DFT results

We ran DFT (r2SCAN) on Hf8C3N5 [I4/mmm] and found that its net magnetisation is 0.00 μB per formula unit.
When monoclinic Na$_3$Ce$_2$ThS$_6$ [No. 12] is calculated with DFT (r2SCAN), the net magnetisation is 0.00 μB per formula unit.
We ran DFT (r2SCAN) on ScRhZn2 [Fm-3m] and found that its net magnetisation is 0.00 μB per formula unit.
When tetragonal SrBi$_2$O$_2$F$_4$ [No. 139] is calculated with DFT-PBEsol, the net magnetisation is 0.00 μB per formula unit.
We ran DFT-PBE on orthorhombic KAuO$_2$ [No. 47] and found that its net magnetisation is 0.00 μB per formula unit.
When cubic VCr$_2$Sn [No. 225] is calculated with DFT-PBEsol (remark: doubtful; another spin order may be lower), the net magnetisation is 2.94 μB per formula unit.
We ran DFT (r2SCAN) on ScRhBi [Pnma] and found that its net magnetisation is 0.00 μB per formula unit.
When Mo2TeSe3 [P3m1] is calculated with rev-vdW-DF2, the net magnetisation is 0.00 μB per formula unit.
We ran revPBE on tetragonal Cs$_2$MnHF$_5$ [No. 107] (remark: another spin order may be lower) and found that its net magnetisation is 3.00 μB per formula unit.
We ran DFT (r2SCAN) on Cu3Au-type TaIr$_3$ and found that its net magnetisation is 0.00 μB per formula unit.
When lithium iridium chloride (Li2IrCl6) [#148] is calculated with DFT (LDA), the net magnetisation is 0.00 μB per formula unit.
We ran r²SCAN+rVV10 on Cs3LuAs2 [#71] and found that its net magnetisation is 0.00 μB per formula unit.
When NaTl3W2O8 [P-3m1] is calculated with DFT (r2SCAN), the net magnetisation is 0.00 μB per formula unit.